Simulation summary

DFT (r2SCAN) run on Zr2RhPt (Amm2) finished: V_zz(Rh) = 6.50 ×10²¹ V/m², Rh-site field-gradient asymmetry parameter = 0.40
DFT (r2SCAN) run on YCoP (I4_1md, #109) finished: V_zz(P) = 1.64 ×10²¹ V/m², P-site field-gradient asymmetry parameter = 0.33
DFT (r2SCAN) run on V2PdPt3 (Cmmm, #65) finished: V_zz(V) = 3.41 ×10²¹ V/m², V quadrupolar coupling constant C_Q (absolute value) = 4.29 MHz, highest V NQR frequency = 0.918 MHz, V_zz(Pd) = -4.48 ×10²¹ V/m², Pd-site field-gradient asymmetry parameter = 0.70
r2SCAN+U run on Ca2CoIrO6 (P2_1/c, #14) finished: V_zz(Ca) = -2.30 ×10²¹ V/m², Ca-site field-gradient asymmetry parameter = 0.26, Ca quadrupolar coupling constant C_Q (absolute value) = 2.27 MHz, highest Ca NQR frequency = 0.482 MHz, V_zz(Co) = 9.21 ×10²¹ V/m², Co-site field-gradient asymmetry parameter = 0.47